First-principles data

## Ga₂CuIr₂MnTi₂ (space group P4̄m2)
r²SCAN results
principal component of the electric field gradient at the titanium site: 0.87 ×10²¹ V/m²
titanium electric field gradient (EFG) asymmetry parameter: 0.80
Ti quadrupolar coupling magnitude: 5.20 MHz
highest Ti NQR frequency: 1.04 MHz
principal component of the electric field gradient at the manganese site: -0.60 ×10²¹ V/m²

## FeEu₂SbO₆ (space group C2/m)
r2SCAN+U results
principal component of the electric field gradient at the iron site: 16.6 ×10²¹ V/m²
iron electric field gradient (EFG) asymmetry parameter: 0.00
principal component of the electric field gradient at the antimony site: 2.28 ×10²¹ V/m²
antimony electric field gradient (EFG) asymmetry parameter: 0.82
Sb quadrupolar coupling magnitude: 29.9 MHz
highest Sb NQR frequency: 8.16 MHz

## Ag₈Sc (space group I4/mmm)
r²SCAN results
principal component of the electric field gradient at the scandium site: -1.80 ×10²¹ V/m²
scandium electric field gradient (EFG) asymmetry parameter: 0.00
Sc quadrupolar coupling magnitude: 9.57 MHz
highest Sc NQR frequency: 2.05 MHz

## Pt₃NbY₂Si₄ (space group P4̄m2)
r²SCAN results
principal component of the electric field gradient at the yttrium site: -1.93 ×10²¹ V/m²
yttrium electric field gradient (EFG) asymmetry parameter: 0.82
niobium electric field gradient (EFG) asymmetry parameter: 0.00

## Ag₂Pt₇Sr₃ (space group R3̄m)
r²SCAN results
principal component of the electric field gradient at the silver site: -13.7 ×10²¹ V/m²
silver electric field gradient (EFG) asymmetry parameter: 0.00

## VCl₂F (space group C2/m)
r2SCAN+U+rVV10 results
principal component of the electric field gradient at the vanadium site: -8.46 ×10²¹ V/m²
vanadium electric field gradient (EFG) asymmetry parameter: 0.26
V quadrupolar coupling magnitude: 10.6 MHz
highest V NQR frequency: 2.26 MHz
principal component of the electric field gradient at the fluorine site: 11.5 ×10²¹ V/m²
fluorine electric field gradient (EFG) asymmetry parameter: 0.44

## MnBaS₂ (space group P4/nmm)
r2SCAN+rVV10 results
principal component of the electric field gradient at the barium site: 0.56 ×10²¹ V/m²
barium electric field gradient (EFG) asymmetry parameter: 0.41
Ba quadrupolar coupling magnitude: 3.22 MHz
highest Ba NQR frequency: 1.65 MHz
principal component of the electric field gradient at the manganese site: -0.124 ×10²¹ V/m²
manganese electric field gradient (EFG) asymmetry parameter: 0.81

## SnZnCe (space group P6₃/mmc)
r²SCAN results
principal component of the electric field gradient at the zinc site: 1.65 ×10²¹ V/m²
zinc electric field gradient (EFG) asymmetry parameter: 0.01
Zn quadrupolar coupling magnitude: 4.87 MHz
highest Zn NQR frequency: 1.46 MHz
principal component of the electric field gradient at the tin site: -6.92 ×10²¹ V/m²
tin electric field gradient (EFG) asymmetry parameter: 0.00

## La2Ag3InGa4 (space group P-4m2)
r²SCAN results
principal component of the electric field gradient at the lanthanum site: 6.36 ×10²¹ V/m²
lanthanum electric field gradient (EFG) asymmetry parameter: 0.44
La quadrupolar coupling magnitude: 31.7 MHz
highest La NQR frequency: 6.66 MHz
principal component of the electric field gradient at the indium site: -7.01 ×10²¹ V/m²
indium electric field gradient (EFG) asymmetry parameter: 0.00

## InAuSc (space group P6̄2c)
r²SCAN results
principal component of the electric field gradient at the scandium site: -1.65 ×10²¹ V/m²
scandium electric field gradient (EFG) asymmetry parameter: 0.98
Sc quadrupolar coupling magnitude: 8.80 MHz
highest Sc NQR frequency: 1.69 MHz
principal component of the electric field gradient at the indium site: 8.35 ×10²¹ V/m²
indium electric field gradient (EFG) asymmetry parameter: 0.82

## C28H46Mn (space group P-1)
r2SCAN+rVV10 results
principal component of the electric field gradient at the manganese site: 4.93 ×10²¹ V/m²
manganese electric field gradient (EFG) asymmetry parameter: 0.26
Mn quadrupolar coupling magnitude: 39.3 MHz
highest Mn NQR frequency: 11.6 MHz

## CuPt₃Fe₂ (space group P4/mmm)
r²SCAN results
principal component of the electric field gradient at the iron site: 1.91 ×10²¹ V/m²
iron electric field gradient (EFG) asymmetry parameter: 0.00
principal component of the electric field gradient at the copper site: -0.43 ×10²¹ V/m²
copper electric field gradient (EFG) asymmetry parameter: 0.00
Cu quadrupolar coupling magnitude: 2.27 MHz
highest Cu NQR frequency: 1.13 MHz

## TaCa₂Na₃O₆ (space group C2/m)
r²SCAN results
principal component of the electric field gradient at the calcium site: 2.89 ×10²¹ V/m²
calcium electric field gradient (EFG) asymmetry parameter: 0.19
Ca quadrupolar coupling magnitude: 2.85 MHz
highest Ca NQR frequency: 0.609 MHz
principal component of the electric field gradient at the tantalum site: -5.54 ×10²¹ V/m²
tantalum electric field gradient (EFG) asymmetry parameter: 0.99

## GaSc₃CN (space group P3̄m1)
r²SCAN results
principal component of the electric field gradient at the gallium site: -19.2 ×10²¹ V/m²
gallium electric field gradient (EFG) asymmetry parameter: 0.00
Ga quadrupolar coupling magnitude: 79.3 MHz
highest Ga NQR frequency: 39.7 MHz
principal component of the electric field gradient at the carbon site: -0.38 ×10²¹ V/m²
carbon electric field gradient (EFG) asymmetry parameter: 0.00

## La₄AsSeS₂ (space group P2/m)
r2SCAN+rVV10 results
principal component of the electric field gradient at the arsenic site: -0.64 ×10²¹ V/m²
arsenic electric field gradient (EFG) asymmetry parameter: 0.91
As quadrupolar coupling magnitude: 4.78 MHz
highest As NQR frequency: 2.70 MHz
principal component of the electric field gradient at the selenium site: -1.36 ×10²¹ V/m²
selenium electric field gradient (EFG) asymmetry parameter: 0.60

## WFeNdNaO₆ (space group P2₁)
r2SCAN+U results
principal component of the electric field gradient at the tungsten site: 14.7 ×10²¹ V/m²
tungsten electric field gradient (EFG) asymmetry parameter: 0.11

## FeTaP (space group Pnma)
r²SCAN results
principal component of the electric field gradient at the phosphorus site: 1.28 ×10²¹ V/m²
phosphorus electric field gradient (EFG) asymmetry parameter: 0.71

## V₂Mn₅Pb₃O₁₆ (space group P3̄m1)
r2SCAN+U results
principal component of the electric field gradient at the vanadium site: 0.31 ×10²¹ V/m²
vanadium electric field gradient (EFG) asymmetry parameter: 0.00
V quadrupolar coupling magnitude: 0.394 MHz
highest V NQR frequency: 0.084 MHz

## Y₃BSe₂ (space group Fddd)
r²SCAN results
principal component of the electric field gradient at the boron site: 0.04 ×10²¹ V/m²

## Zr3As (space group P42/n)
r²SCAN results
principal component of the electric field gradient at the arsenic site: 2.28 ×10²¹ V/m²
arsenic electric field gradient (EFG) asymmetry parameter: 0.67
As quadrupolar coupling magnitude: 17.2 MHz
highest As NQR frequency: 9.20 MHz

## ordered FrI₀.₄Cl₀.₆ (space group C2/m)
r2SCAN+rVV10 results
principal component of the electric field gradient at the iodine site: -0.55 ×10²¹ V/m²
iodine electric field gradient (EFG) asymmetry parameter: 0.79
I quadrupolar coupling magnitude: 9.17 MHz
highest I NQR frequency: 2.51 MHz

## SrGa2Te2Se2 (space group Cccm)
r2SCAN+rVV10 results
principal component of the electric field gradient at the strontium site: -2.16 ×10²¹ V/m²
strontium electric field gradient (EFG) asymmetry parameter: 0.99
Sr quadrupolar coupling magnitude: 16.0 MHz
highest Sr NQR frequency: 2.44 MHz
principal component of the electric field gradient at the gallium site: -1.94 ×10²¹ V/m²
gallium electric field gradient (EFG) asymmetry parameter: 0.19

## ordered In₁.₅Ga₀.₅O₃ (space group Ia3̄)
r²SCAN results
principal component of the electric field gradient at the indium site: 9.51 ×10²¹ V/m²
indium electric field gradient (EFG) asymmetry parameter: 0.48
In quadrupolar coupling magnitude: 178 MHz
highest In NQR frequency: 29.0 MHz
principal component of the electric field gradient at the gallium site: 3.30 ×10²¹ V/m²
gallium electric field gradient (EFG) asymmetry parameter: 0.00

## CrSeS (space group R3m)
r2SCAN+rVV10 results
principal component of the electric field gradient at the sulfur site: -2.24 ×10²¹ V/m²
sulfur electric field gradient (EFG) asymmetry parameter: 0.00
S quadrupolar coupling magnitude: 3.75 MHz
highest S NQR frequency: 1.88 MHz

## Co₂₁Mn₂B₆ (space group Fm3̄m)
r²SCAN results
principal component of the electric field gradient at the manganese site: 0.00 ×10²¹ V/m²
principal component of the electric field gradient at the boron site: 0.30 ×10²¹ V/m²
boron electric field gradient (EFG) asymmetry parameter: 0.00
B quadrupolar coupling magnitude: 0.293 MHz
highest B NQR frequency: 0.146 MHz

## Sc2MoRu5B2 (space group P4/mbm)
r²SCAN results
principal component of the electric field gradient at the scandium site: 2.04 ×10²¹ V/m²
scandium electric field gradient (EFG) asymmetry parameter: 0.89
Sc quadrupolar coupling magnitude: 10.8 MHz
highest Sc NQR frequency: 2.13 MHz
principal component of the electric field gradient at the molybdenum site: -3.56 ×10²¹ V/m²
molybdenum electric field gradient (EFG) asymmetry parameter: 0.00

## YCrFeSi2 (space group I-4m2)
r²SCAN results
principal component of the electric field gradient at the yttrium site: -4.41 ×10²¹ V/m²
yttrium electric field gradient (EFG) asymmetry parameter: 0.00
principal component of the electric field gradient at the chromium site: 0.63 ×10²¹ V/m²
chromium electric field gradient (EFG) asymmetry parameter: 0.00
Cr quadrupolar coupling magnitude: 2.30 MHz
highest Cr NQR frequency: 1.15 MHz

## Zn₄Mg₂Ba₃ (space group C2/m)
r²SCAN results
principal component of the electric field gradient at the magnesium site: 1.47 ×10²¹ V/m²
magnesium electric field gradient (EFG) asymmetry parameter: 0.27
Mg quadrupolar coupling magnitude: 7.05 MHz
highest Mg NQR frequency: 2.09 MHz

## IrNiCl₆ (space group P3̄1c)
r2SCAN+U+rVV10 results
principal component of the electric field gradient at the nickel site: 0.35 ×10²¹ V/m²
nickel electric field gradient (EFG) asymmetry parameter: 0.00
Ni quadrupolar coupling magnitude: 1.37 MHz
highest Ni NQR frequency: 0.686 MHz
principal component of the electric field gradient at the chlorine site: 17.3 ×10²¹ V/m²
chlorine electric field gradient (EFG) asymmetry parameter: 0.80

## PtZr₃N (space group Cmcm)
r²SCAN results
principal component of the electric field gradient at the nitrogen site: -0.50 ×10²¹ V/m²
nitrogen electric field gradient (EFG) asymmetry parameter: 0.28
N quadrupolar coupling magnitude: 0.246 MHz
highest N NQR frequency: 0.201 MHz

## Ga₅NiZr (space group P4/mmm)
r²SCAN results
principal component of the electric field gradient at the zirconium site: -2.81 ×10²¹ V/m²
zirconium electric field gradient (EFG) asymmetry parameter: 0.00
Zr quadrupolar coupling magnitude: 12.0 MHz
highest Zr NQR frequency: 3.59 MHz
principal component of the electric field gradient at the nickel site: 0.14 ×10²¹ V/m²
nickel electric field gradient (EFG) asymmetry parameter: 0.00

## Pt₄Co (space group I4/m)
r²SCAN results
principal component of the electric field gradient at the cobalt site: 0.56 ×10²¹ V/m²
cobalt electric field gradient (EFG) asymmetry parameter: 0.00
Co quadrupolar coupling magnitude: 5.64 MHz
highest Co NQR frequency: 1.21 MHz